RbNa$_{2}$Ce$_{3}$S$_{6}$ [C2/m, no. 12] by DFT (PBEsol) → unit cell volume 616.1 Å³, number of formula units Z 2
LiTaN$_{2}$ [I4$_{1}$/amd, no. 141] by r2SCAN meta-GGA → unit cell volume 160.6 Å³, number of atoms in the cell 16
CoPt$_{2}$ [C2/m, no. 12] by r2SCAN meta-GGA → unit cell volume 593.9 Å³, number of atoms in the cell 42
TiCo$_{2}$Al [P4/mmm, no. 123] by PW91 → unit cell volume 49.47 Å³, number of atoms in the cell 4
trigonal Ge$_{5}$Sb$_{2}$Te$_{8}$ by r2SCAN+rVV10 → unit cell volume (Z = 1) 425.9 Å³
Y$_{3}$Zr$_{2}$N$_{4}$ [P$\bar{3}$m1, no. 164] by PET-OMAD-S (machine-learned potential) → unit cell volume 132.5 Å³, number of formula units Z 1, volume per atom 14.73 Å³
LaPdAs [P$\bar{6}$m2, no. 187] by AM05 → unit cell volume (Z = 1) 65.98 Å³
Rh$_{3}$IrAl$_{4}$ [P4/mmm, no. 123] by LAK → unit cell volume 108.6 Å³, number of atoms in the cell 8
La$_{2}$InCu [Fm$\bar{3}$m, no. 225] by r2SCAN+SOC → unit cell volume 454.5 Å³, number of formula units Z 4
Ba6Mn5Cr2O3(PO4)(P2O7)5 [P1] by r2SCAN+U → unit cell volume (66 atoms) 883.1 Å³
ErIrGa [Pnma, no. 62] by r2SCAN meta-GGA → unit cell volume 221.4 Å³, number of formula units Z 4, volume per atom 18.45 Å³
ZrNb2W [P4/mmm] by PET-OMat-S (machine-learned potential) → unit cell volume 75.46 Å³, number of atoms in the cell 4
Sr$_{2}$IrPtCN [F222, no. 22] by r2SCAN meta-GGA → unit cell volume 923.9 Å³, number of formula units Z 8, volume per atom 19.25 Å³
BaCd$_{2}$P$_{2}$ [P$\bar{3}$m1, no. 164] by PET-OMAD-S (machine-learned potential) → unit cell volume (Z = 1) 123.8 Å³, volume per atom 24.75 Å³
Mg$_{2}$NiW$_{2}$TeO$_{12}$ [P2/c, no. 13] by HSE06 hybrid DFT → unit cell volume 392.4 Å³, number of atoms in the cell 36
BaRh$_{2}$SiS$_{6}$ [P$\bar{1}$, no. 2] by r2SCAN meta-GGA → unit cell volume 1775 Å³, number of atoms in the cell 80, volume per atom 22.19 Å³
TiMoCo3Pt3 [P-4m2] by MACE-MPA-0 (machine-learned potential) → unit cell volume 110.8 Å³, number of atoms in the cell 8
ZrTi$_{3}$Ni$_{4}$In$_{2}$Sb$_{2}$ [C2, no. 5] by HSE06 hybrid DFT → unit cell volume 419.2 Å³, number of formula units Z 2
InGaAlP$_{3}$ [P3m1, no. 156] by GFN1-xTB (tight binding) → unit cell volume (6 atoms) 138.6 Å³, volume per atom 23.10 Å³
Sr$_{4}$Mg$_{4}$SnPb$_{3}$ [Pm, no. 6] by r2SCAN meta-GGA → unit cell volume (12 atoms) 363.0 Å³, volume per atom 30.25 Å³
ordered MoS$_{0.2}$Se$_{0.8}$Te [P3m1, no. 156] by r2SCAN+rVV10 → unit cell volume (15 atoms) 342.7 Å³
1T-TaS2 [P-3m1] by PBE+D3(BJ) → unit cell volume 55.43 Å³, number of formula units Z 1
ordered Cd$_{0.5}$Zn$_{0.5}$Te [I$\bar{4}$2d, no. 122] by HSE06 hybrid DFT → unit cell volume 511.4 Å³, number of atoms in the cell 16, volume per atom 31.96 Å³
NdMg$_{2}$Ru [Cmcm, no. 63] by r2SCAN meta-GGA → unit cell volume 355.8 Å³, number of formula units Z 4